Calculated properties

Q: What does PET-OMat-S (machine-learned potential) give for Sr2TeH2 (C2/m)?
A: The cell volume V (Z = 2) is 228.0 Å³.

Task: estimate the r²SCAN result for YFeF6 (Fm-3m).
Answer: cell volume V (Z = 4) 553.3 Å³

Task: estimate the PET-OMat-S (machine-learned potential) result for ordered InAs0.5Sb0.5 (P3m1).
Answer: cell volume V 132.5 Å³ and number of atoms in the cell 4

Q: What does r²SCAN give for chalcopyrite ZnGeAs2 (I-42d)?
A: The cell volume V is 360.8 Å³, the number of formula units Z is 4 and the volume per atom is 22.55 Å³.

Task: estimate the SG4 result for Ta15Ru (Pm-3m).
Answer: cell volume V (Z = 1) 278.9 Å³ and volume per atom 17.43 Å³

Q: What does vdW-DF-cx give for ZrIrCuZn (I-4m2)?
A: The cell volume V is 120.0 Å³ and the number of atoms in the cell is 8.

Q: What does r2SCAN+D3(BJ) give for CdAsI (P21/m)?
A: The cell volume V is 202.5 Å³ and the number of atoms in the cell is 6.

Q: What does r²SCAN give for CsInTe2 (Ama2)?
A: The cell volume V (Z = 4) is 810.3 Å³.

Q: What does r2SCAN+rVV10 give for TlHoTe2 (R-3m)?
A: The cell volume V (hexagonal axes) is 406.3 Å³, the number of atoms in the cell is 12 and the volume per atom is 33.86 Å³.

Q: What does GGA-PBEsol give for Fr6Te2SeS (P3)?
A: The cell volume V is 473.0 Å³ and the number of atoms in the cell is 10.

Task: estimate the r2SCAN+rVV10 result for LiBiSe2 (P3m1).
Answer: cell volume V 104.5 Å³ and number of atoms in the cell 4

Task: estimate the r²SCAN result for ordered Ga0.5In0.5S (R-3m).
Answer: cell volume V (hexagonal axes, 12 atoms) 251.4 Å³

Q: What does GGA-PBEsol give for Nb2N (Pnnm)?
A: The cell volume V is 79.14 Å³ and the number of formula units Z is 2.

Q: What does r²SCAN give for Hf3Ti3N5 (C2/m)?
A: The cell volume V is 509.5 Å³, the number of formula units Z is 4 and the volume per atom is 11.58 Å³.

Q: What does r²SCAN give for La6NbNi (Pmmn)?
A: The cell volume V is 2603 Å³, the number of atoms in the cell is 80 and the volume per atom is 32.54 Å³.

Q: What does r²SCAN give for NiZnAs (P4/nmm)?
A: The cell volume V (Z = 2) is 85.98 Å³.